First-principles data

r2SCAN+rVV10 gives Bi5GaSr2 (I4mm) a Ga quadrupolar coupling constant CQ (absolute value) of 5.99 MHz and a frequency of the uppermost Ga NQR line of 2.99 MHz.

DFT (r2SCAN) predicts that Sn5Au6Sr3 (Pmmn) has an electron occupation of the 5d subshell per gold atom of 9.7, a normalized first moment of the occupied Au 5d projected density of states about EF of -4.86 eV, an electron occupation of the 5s subshell per tin atom of 1.7, a normalized first moment of the occupied Sn 5s projected density of states about EF of -7.41 eV, an electron occupation of the 5p subshell per tin atom of 3.2 and a normalized first moment of the occupied Sn 5p projected density of states about EF of -2.91 eV.

DFT (r2SCAN) predicts that HfNi2Si2 (I4/mmm) has a density of 8.76 g cm⁻³, a decomposition energy (negative if stable) of -8 meV atom⁻¹, an atomization energy per atom of 5.78 eV atom⁻¹ and a density of states at the Fermi level of 0.47 per eV per atom.

r2SCAN with HSE06 band edges gives the Ca self-interstitial in cotunnite-type CaH2 (Pnma) a zero-phonon line for hole capture in charge state +1 of 2.92 eV, a structural relaxation energy after a defect of charge +1 captures a hole of 0.53 eV, a mean phonon energy ħω for hole capture at q = +1 of 70 meV, a classical activation energy for non-radiative capture of a hole by the defect with charge +1 of 2.73 eV, an Eem (radiative h⁺ capture, initial charge +1) of 2.40 eV and a PL FWHM (300 K, hole capture, initial charge +1) of 0.48 eV.

DFT (r2SCAN) predicts that Cr4GaNiS8 (F-43m) has an elastic stiffness C11 of 155 GPa, an elastic stiffness C12 of 62.7 GPa and an elastic stiffness C44 of 51.8 GPa.

DFT-PBEsol gives InPtMg (I4mm) (remark: without LO-TO splitting) an ω_max(Γ) of 295 cm⁻¹.

HISS gives CsKNaP (P-3m1) a calculated largest Eg near the Fermi energy of 1.217 eV and a calculated HOMO-LUMO gap of 1.217 eV.

r2SCAN+U gives HP-V2O9P2 (remark: without LO-TO splitting) an ω_max(Γ) of 1227 cm⁻¹.